Computed values

Crystal & Symmetry & System & Theory & Remark & Result \\
\hline
non-crystalline Si–As–Sb–Se (25 at.% Si, 7 at.% As, 10 at.% Sb and 58 at.% Se) & - & - & r2SCAN+rVV10 & a learned potential made the glass; this method failed its lab check; its conductivities tend to be low & κ$_{AF}$ at 600 K 0.147 W/m-K \\
C12H16N2O3 & P-1 & - & HSE06 & - & calculated band-gap energy 5.41 eV \\
Cu2HgIn2S5 & Cm & - & r2SCAN & - & net magnetic moment μ 0.00 Bohr magnetons per atom \\
B$_{2}$PdPt$_{6}$Sr$_{3}$ & R-3m & - & r2SCAN & - & real part of the dielectric function at 633 nm -6.3; imaginary part of the dielectric function at 633 nm 15 \\
(001) Ca$_{2}$MgO$_{3}$ surface & Immm & slab thickness = 9.8 Å & LDA & doubtful: it includes the strain energy of another functional's geometry & specific surface energy 1.65 J/m² \\
AgAuSn2Te4 & P2/m & - & r2SCAN+rVV10 & - & interband contribution to ε$_{2}$ at 0.5 eV 16; interband contribution to ε$_{2}$ at 0.75 eV 9.9; interband contribution to ε$_{2}$ at 1 eV 19; interband contribution to ε$_{2}$ at 1.25 eV 22; interband contribution to ε$_{2}$ at 1.5 eV 26; interband contribution to ε$_{2}$ at 2 eV 22 \\
Fe$_{6}$In$_{6}$Sc & Immm & - & r2SCAN & - & occupation n_5p per In atom 2.4; occupied In 5p band center relative to the Fermi level -3.22 eV \\
rocksaline MgMoN$_{2}$ & - & - & HSE06 & - & calculated band-gap energy 1.24 eV \\
S$_{10}$V$_{4}$Zr & P-3m1 & (0001) biaxial strain, ε = -3% & HSE06 & - & net magnetic moment μ 0.27 Bohr magnetons per atom \\
BaCeCuS$_{2}$Te & Cmcm & - & r2SCAN+rVV10 & - & volume per atom 28.7 Å3/atom \\
(110) trirutile-type magnesium tantalate surface & - & - & r2SCAN+rVV10 & - & specific surface energy 1.27 J/m² \\
AlB$_{2}$MnV & Amm2 & - & r2SCAN & - & highest spin moment in any atom-centred sphere 2.57 μB \\
cadmium pyrotantalate & Fd-3m & CB electrons & r2SCAN + SOC & - & Seebeck coefficient (1e+18 cm⁻³ doping, 900 K) -503 μV K⁻¹; Seebeck coefficient (1e+19 cm⁻³ doping, 900 K) -307 μV K⁻¹; Seebeck coefficient (1e+20 cm⁻³ doping, 900 K) -132 μV K⁻¹ \\
ordered Mg$_{0.75}$Hg$_{0.25}$O & Cmmm & - & r2SCAN & - & electron Fröhlich parameter α$_{e}$ 1.44; stabilisation energy of the electron polaron 95 meV; polaron mass for electrons 0.35 m₀; Frohlich coupling strength for holes 3.74; binding energy of the hole polaron 256 meV; average LO phonon energy 65 meV \\
La2MgPdO6 & R-3 & - & r2SCAN & - & Mg NQCC (absolute value) 1.86 MHz; highest-frequency Mg NQR line 0.559 MHz; EFG tensor eigenvalue V$_{zz}$ for O 10.4 ×10²¹ V/m²; oxygen electric field gradient (EFG) asymmetry parameter 0.17; O NQCC (absolute value) 6.42 MHz; highest-frequency O NQR line 1.92 MHz \\
C$_{19}$H$_{16}$FN$_{3}$O & P-1 & - & r2SCAN+rVV10 & - & electron band mass 13.00 m₀ \\
Cs3Pb2I3Br4 & Immm & - & r2SCAN+rVV10 & - & DOS effective mass m$_{d}$* of the conduction band 0.84 m₀; effective conduction band density of states (300 K) 1.9e+19 per cm³; energy offset of the second conduction band from the first 0.07 eV; hole effective mass m$_{h}$* 0.31 m₀; m*$_{DOS}$,h 0.67 m₀; valence-band effective DOS at 300 K 1.4e+19 per cm³ \\
MnZn2 & P-62m & - & r2SCAN & - & EFG tensor eigenvalue V$_{zz}$ for Mn -2.78 ×10²¹ V/m²; manganese electric field gradient (EFG) asymmetry parameter 0.10; Mn NQCC (absolute value) 22.2 MHz; highest-frequency Mn NQR line 6.65 MHz \\
Mo$_{4}$O$_{15}$Y$_{2}$ & P2$_{1}$/c & point defect F$_\text{O}$, 4e Wyckoff site, (x, y, z) = (0.28, 0.65, 0.08) & r2SCAN with HSE06 band edges & - & transition level ε(+/0) measured from the VBM 3.93 eV; transition level ε(+/0) measured down from the CBM 0.87 eV \\
CuMoPt$_{14}$ & P4/mmm & - & r2SCAN & - & occupation n_4d per Mo atom 5.0; occupied Mo 4d band center relative to the Fermi level -3.60 eV; occupation n_5d per Pt atom 8.9; occupied Pt 5d band center relative to the Fermi level -3.51 eV; occupation n_3d per Cu atom 9.7; occupied Cu 3d band center relative to the Fermi level -2.19 eV \\
GeMnNi & P-62m & - & r2SCAN & - & occupation n_3d per Mn atom 5.6; occupied Mn 3d band center relative to the Fermi level -3.12 eV; occupation n_3d per Ni atom 8.9; occupied Ni 3d band center relative to the Fermi level -2.28 eV; occupation n_4s per Ge atom 1.5; occupied Ge 4s band center relative to the Fermi level -9.83 eV \\
CH$_{6}$CaN$_{2}$O$_{10}$Re$_{2}$ & P-1 & - & HSE06 & - & calculated E$_{g}$ (direct) 4.83 eV; bandgap calculated with spin–orbit coupling (SOC) 4.77 eV; calculated spin-orbit-corrected direct band-gap energy 4.80 eV \\
BCoLiO$_{3}$ & P-1 & - & r2SCAN+U & - & mean Bader atomic volume of lithium 2.9 Å3; mean Bader atomic volume of cobalt 10.5 Å3; mean Bader atomic volume of boron 1.5 Å3; mean Bader atomic volume of oxygen 14.4 Å3 \\
Al$_{6}$Cu$_{6}$Zr & Immm & - & r2SCAN & - & reflection dip wavelength λ$_{dip}$ 410 nm; R at the reflectance dip 51 % \\
CaTe3O8 & C2/c & Cl on O's site, site 8f at 0.1 0.24 0.12 & r2SCAN with HSE06 band edges & - & transition level ε(+/-) measured from the VBM 2.46 eV; transition level ε(+/-) measured down from the CBM 1.23 eV \\
Ge$_{4}$As$_{2}$Te$_{7}$(0001) with a PtS(100) overlayer & - & - & r2SCAN+rVV10 with HSE06 band edges & - & valence band lineup (PtS measured from Ge$_{4}$As$_{2}$Te$_{7}$) -0.29 eV \\
C$_{16}$H$_{24}$N$_{6}$O$_{6}$S$_{2}$ & P-1 & - & r2SCAN+rVV10 & - & electron band mass 2.90 m₀ \\
Cl$_{8}$Sn$_{2}$TlV & P-1 & - & r2SCAN+U+rVV10 & - & electron band mass 6.80 m₀ \\
BaCr(PO4)2 & C2/m & (11-2) surface, ending in O over O and 2 O & r2SCAN & - & position of filled surface states above the valence band edge 0.17 eV; mean tensile surface stress (τ$_{11}$ + τ$_{22}$)/2 0.8 N/m \\
AsHoOZn & R-3m & - & HSE06 & - & D$_{calc}$ 7.72 g/cm^3; energy relative to competing phases 17 meV atom⁻¹ \\
Hf$_{3}$RhS$_{6}$ & R-3 & - & r2SCAN & - & EFG tensor eigenvalue V$_{zz}$ for Rh 1.88 ×10²¹ V/m²; rhodium electric field gradient (EFG) asymmetry parameter 0.00; EFG tensor eigenvalue V$_{zz}$ for S 4.99 ×10²¹ V/m²; sulfur electric field gradient (EFG) asymmetry parameter 0.36; S NQCC (absolute value) 8.37 MHz; highest-frequency S NQR line 4.27 MHz \\
La5Ge3 & P63/mcm & - & HSEsol & - & formation energy -0.81 eV per atom \\